First-principles data

Compound & Symmetry & measured & Method & Result \\
\hline
Sb$_{2}$Po$_{2}$S & R$\bar{3}$m & - & r²SCAN+rVV10 & cohesive energy per atom 2.83 eV per atom; DOS(E$_{F}$) 0.001 per eV per atom; bare linear specific-heat coefficient γ$_{b}$ 0.015 mJ/(mol K²); ρ 7.41 g cm⁻³; formation energy per atom including spin-orbit coupling -0.077 eV per atom \\
EuNi$_{4}$B & P6/mmm & - & r2SCAN & cohesive energy per atom 4.79 eV per atom; DOS(E$_{F}$) 0.97 per eV per atom; bare linear specific-heat coefficient γ$_{b}$ 13.74 mJ/(mol K²); ρ 8.79 g cm⁻³ \\
Nb2Mn3Fe & P63/mmc & - & r2SCAN & cohesive energy per atom 4.56 eV per atom; DOS(E$_{F}$) 0.75 per eV per atom; bare linear specific-heat coefficient γ$_{b}$ 10.68 mJ/(mol K²); ρ 8.11 g cm⁻³ \\
In4GaSn2 & R-3m & - & r2SCAN & cohesive energy per atom 2.63 eV per atom; DOS(E$_{F}$) 0.45 per eV per atom; bare linear specific-heat coefficient γ$_{b}$ 7.49 mJ/(mol K²); ρ 6.66 g cm⁻³; formation energy per atom including spin-orbit coupling 0.073 eV per atom \\
Pu2C3-type Ce$_{2}$C$_{3}$ & - & density = 6.969 g/cm³ (X-ray density) & r2SCAN & cohesive energy per atom 6.53 eV per atom; DOS(E$_{F}$) 0.70 per eV per atom; bare linear specific-heat coefficient γ$_{b}$ 8.25 mJ/(mol K²); ρ 7.08 g cm⁻³ \\
AuIn$_{8}$Sn$_{2}$ & C2/m & - & r2SCAN & cohesive energy per atom 2.66 eV per atom; DOS(E$_{F}$) 0.43 per eV per atom; bare linear specific-heat coefficient γ$_{b}$ 11.1 mJ/(mol K²); ρ 7.71 g cm⁻³; formation energy per atom including spin-orbit coupling -0.015 eV per atom \\
YbUPo$_{4}$ & Imm2 & - & r²SCAN+rVV10 & cohesive energy per atom 3.86 eV per atom; DOS(E$_{F}$) 0.91 per eV per atom; bare linear specific-heat coefficient γ$_{b}$ 12.90 mJ/(mol K²); ρ 10.36 g cm⁻³ \\
PdIn$_{6}$Sn$_{2}$ & Amm2 & - & r2SCAN & cohesive energy per atom 2.90 eV per atom; DOS(E$_{F}$) 0.43 per eV per atom; bare linear specific-heat coefficient γ$_{b}$ 9.18 mJ/(mol K²); ρ 7.65 g cm⁻³; formation energy per atom including spin-orbit coupling -0.116 eV per atom \\
In$_{5}$SnBi & P4/mmm & - & r2SCAN & cohesive energy per atom 2.44 eV per atom; DOS(E$_{F}$) 0.47 per eV per atom; bare linear specific-heat coefficient γ$_{b}$ 7.70 mJ/(mol K²); ρ 7.44 g cm⁻³; formation energy per atom including spin-orbit coupling 0.063 eV per atom \\
Ba$_{2}$AuSnSe$_{5}$ & Cmc2$_{1}$ & - & r²SCAN+rVV10 & cohesive energy per atom 3.99 eV per atom; DOS(E$_{F}$) 0.22 per eV per atom; bare linear specific-heat coefficient γ$_{b}$ 4.59 mJ/(mol K²); ρ 6.39 g cm⁻³; formation energy per atom including spin-orbit coupling -1.186 eV per atom \\
Sc7HfZr4 & P2/m & - & r2SCAN & cohesive energy per atom 4.74 eV per atom; DOS(E$_{F}$) 1.09 per eV per atom; bare linear specific-heat coefficient γ$_{b}$ 30.7 mJ/(mol K²); ρ 5.06 g cm⁻³; formation energy per atom including spin-orbit coupling 0.032 eV per atom \\
Ba$_{2}$Ni$_{3}$N$_{2}$ & Aea2 & - & r2SCAN & cohesive energy per atom 4.44 eV per atom; DOS(E$_{F}$) 0.37 per eV per atom; bare linear specific-heat coefficient γ$_{b}$ 6.09 mJ/(mol K²); ρ 5.90 g cm⁻³ \\
Mg$_{3}$In$_{12}$Sn & P4/mmm & - & r2SCAN & cohesive energy per atom 2.36 eV per atom; DOS(E$_{F}$) 0.40 per eV per atom; bare linear specific-heat coefficient γ$_{b}$ 15.0 mJ/(mol K²); ρ 6.54 g cm⁻³; formation energy per atom including spin-orbit coupling -0.034 eV per atom \\
Mg$_{3}$In$_{13}$ & P4/mmm & - & r2SCAN & cohesive energy per atom 2.32 eV per atom; DOS(E$_{F}$) 0.38 per eV per atom; bare linear specific-heat coefficient γ$_{b}$ 14.2 mJ/(mol K²); ρ 6.55 g cm⁻³ \\
CeYbSe$_{3}$ & Cmcm & - & r²SCAN+rVV10 & cohesive energy per atom 5.02 eV per atom; DOS(E$_{F}$) 1.63 per eV per atom; bare linear specific-heat coefficient γ$_{b}$ 19.25 mJ/(mol K²); ρ 6.99 g cm⁻³ \\
Bi$_{4}$Sb$_{3}$Te & Pm & - & r²SCAN+rVV10 & cohesive energy per atom 2.65 eV per atom; DOS(E$_{F}$) 0.51 per eV per atom; bare linear specific-heat coefficient γ$_{b}$ 9.68 mJ/(mol K²); ρ 8.47 g cm⁻³; formation energy per atom including spin-orbit coupling 0.004 eV per atom \\
ScRu2SiC & Cmcm & - & r2SCAN & cohesive energy per atom 6.37 eV per atom; DOS(E$_{F}$) 0.50 per eV per atom; bare linear specific-heat coefficient γ$_{b}$ 5.95 mJ/(mol K²); ρ 6.76 g cm⁻³ \\
GdPo & P$\bar{6}$m2 & - & r²SCAN+rVV10 & cohesive energy per atom 4.65 eV per atom; DOS(E$_{F}$) 0.13 per eV per atom; bare linear specific-heat coefficient γ$_{b}$ 0.60 mJ/(mol K²); ρ 9.45 g cm⁻³; formation energy per atom including spin-orbit coupling -1.177 eV per atom \\
Ti3Mn8Ga & Cm & - & r2SCAN & cohesive energy per atom 3.66 eV per atom; DOS(E$_{F}$) 0.59 per eV per atom; bare linear specific-heat coefficient γ$_{b}$ 16.8 mJ/(mol K²); ρ 6.42 g cm⁻³ \\
Ti5Mn7 & P-3m1 & - & r2SCAN & cohesive energy per atom 3.93 eV per atom; DOS(E$_{F}$) 0.65 per eV per atom; bare linear specific-heat coefficient γ$_{b}$ 18.5 mJ/(mol K²); ρ 6.02 g cm⁻³ \\
CePd2Al2 & P4/nmm & - & r2SCAN & cohesive energy per atom 4.73 eV per atom; DOS(E$_{F}$) 0.73 per eV per atom; bare linear specific-heat coefficient γ$_{b}$ 8.60 mJ/(mol K²); ρ 7.01 g cm⁻³ \\
MgIn$_{3}$Ga & P$\bar{1}$ & - & r2SCAN & cohesive energy per atom 2.38 eV per atom; DOS(E$_{F}$) 0.36 per eV per atom; bare linear specific-heat coefficient γ$_{b}$ 4.25 mJ/(mol K²); ρ 6.23 g cm⁻³ \\
In8Ga6Sn & R-3 & - & r2SCAN & cohesive energy per atom 2.56 eV per atom; DOS(E$_{F}$) 0.45 per eV per atom; bare linear specific-heat coefficient γ$_{b}$ 15.9 mJ/(mol K²); ρ 6.75 g cm⁻³; formation energy per atom including spin-orbit coupling 0.073 eV per atom \\
Hg2InBr & Cmcm & - & r²SCAN+rVV10 & cohesive energy per atom 1.75 eV per atom; DOS(E$_{F}$) 0.11 per eV per atom; bare linear specific-heat coefficient γ$_{b}$ 1.00 mJ/(mol K²); ρ 8.75 g cm⁻³; formation energy per atom including spin-orbit coupling -0.328 eV per atom \\